Compound	Symmetry	Theory	Result
TiCoSi	P4/nmm	HSE12s	unit cell volume 77.24 Å³; number of formula units Z 2
Ba2AgHfAsO3	P4/nmm	DFT (r2SCAN)	unit cell volume 294.7 Å³; number of formula units Z 2; volume per atom 18.42 Å³
Hg₂Zn₂SSe₃	R3m	DFT (PBEsol)	unit cell volume (hexagonal axes) 590.7 Å³; number of formula units Z 3; volume per atom 24.61 Å³
Ta₆Nb₃Pt	P2₁/m	DFT (r2SCAN)	conventional cell volume (Z = 2) 353.2 Å³; volume per atom 17.66 Å³
Ga₂AlP₃	I4̄m2	PET-OMat-S (machine-learned potential)	volume of the unit cell 250.5 Å³; number of formula units Z 2
Mg3Au2Zn	P4/mmm	SevenNet-0 (machine-learned potential)	unit cell volume 107.8 Å³; number of formula units Z 1; volume per atom 17.97 Å³
ZnHg3Te4	P-43m	DFT (PBE)	cell volume V 278.8 Å³; number of atoms in the cell 8; volume per atom 34.85 Å³
K₂CdGeSe₄	I4̄	DFT (PBEsol)	cell volume V (16 atoms) 478.1 Å³